Computed values

LaCoSn₃ (I4mm)
functional: r²SCAN
total DOS at the Fermi energy calculated with SOC: 0.40 per eV per atom